Calculated properties

Crystal & Space group & Case & Functional & Remark & Result & experiment \\
\hline
chalcopyrite MgGeAs$_{2}$(001) slab & - & top layer a half-occupied layer of As, then MgGe, from the bulk band edges & r2SCAN meta-GGA & - & E$_{vac}$ − E$_{CBM}$ 4.08 eV & - \\
BaSbO$_{2}$At & Cmcm & - & r2SCAN shifted to the HSE06 gap with spin–orbit coupling & - & direct absorption onset at α = 1 μm⁻¹ 3.21 eV; calculated absorption onset energy minus bandgap 0.31 eV; direct absorption onset at α = 10 μm⁻¹ 4.03 eV; direct optical absorption coefficient α at λ = 589 nm 0.00 per μm; maximum theoretical PV efficiency for a 0.5-micrometer-thick absorber (direct absorption only) 2.5 % & - \\
EuAuGa & Pnma & - & r2SCAN meta-GGA & - & B$_{0}$ 66 GPa & - \\
cubic Sc$_{2}$O$_{3}$ & Ia$\bar{3}$ & As$_{\mathrm{O}}$ defect & r2SCAN with HSE06 band edges & further charges may be stable & E$_{ZPL}$ (hole capture, initial charge -1) 3.48 eV & - \\
fcc Ag(111)/rhombohedral NaLuS$_{2}$(0001) junction & - & - & r2SCAN+rVV10 & this method failed a lab check: work of separation & work per unit area to separate the interface into two free surfaces 0.431 J m-2 & - \\
Sc$_{2}$Pt$_{2}$GaAl$_{3}$ & Cm & - & r2SCAN meta-GGA & - & Sc 3d PDOS per atom integrated over occupied states 1.8; band center ε_3d − E$_{F}$ of occupied Sc states -2.07 eV; Pt 5d PDOS per atom integrated over occupied states 9.0; band center ε_5d − E$_{F}$ of occupied Pt states -4.19 eV; Ga 4s PDOS per atom integrated over occupied states 1.1; band center ε_4s − E$_{F}$ of occupied Ga states -6.95 eV & - \\
Hf$_{4}$GaN$_{2}$ & P6$_{3}$/mmc & - & r2SCAN meta-GGA & - & net magnetization 0.00 Bohr magnetons per atom & - \\
Ni$_{5}$Si & Cmmm & - & rev-vdW-DF2 & - & DOS within ~0.2 eV of E$_{F}$ 1.232 states/eV per atom; spin polarization ratio near the Fermi energy -15.86 %; maximum site-projected spin moment 0.101 μ_B & - \\
InGaAsP & R3m & - & r2SCAN+rVV10 & - & B$_{0}$ 70 GPa & - \\
CaCdAsH & P63mc & +0.5% uniaxial strain along [11-20] & r2SCAN meta-GGA & - & calculated lowest direct band-gap energy E$_{dir}$ 1.605 eV & - \\
amorphous Hf61Ba39 oxide & - & - & r2SCAN+rVV10 & a learned potential made the glass & volumetric mass density 7.39 g/cm3 & - \\
Se$_{5}$S & C2 & - & the study of doping limits (r2SCAN+rVV10, against HSE06's band edges) & - & E$_{pin}$(p-type) − E$_{VBM}$ -0.81 eV & - \\
Sb$_{4}$AlP$_{4}$As & I$\bar{4}$m2 & at the lattice parameters of In$_{4}$AlP$_{4}$As & GGA-PBEsol & - & lowest zone-centre optic mode frequency (negative when imaginary) -85.15 cm^-1 & - \\
hexagonal close-packed Zn & - & spin-restricted & r2SCAN meta-GGA & - & crystal density 7.57 g/cm3; cohesive energy per atom 1.47 eV atom⁻¹; N(E$_{F}$) 0.183 per eV per atom & Zn (P63/mmc): cohesive energy = 131 kJ/mol, or 1.36 eV per atom (heat of atomization); Zn (hcp, P63/mmc): density = 7.14 g/cm³ (293 K) \\
SrZrO$_{3}$/KNbO$_{3}$ interface on a (001) KNbO$_{3}$ substrate & - & - & a dielectric-dependent hybrid with spin–orbit coupling & this method failed a lab check: barrier for electrons & ΔE$_{c}$ (KNbO$_{3}$ relative to SrZrO$_{3}$) -2.562 eV & - \\
AgAl$_{4}$Te$_{7}$ & Pmn2$_{1}$ & - & r2SCAN+rVV10 & - & electric field gradient V$_{zz}$ at Ag 13.9 ×10²¹ V/m²; EFG asymmetry (Ag) 0.21 & - \\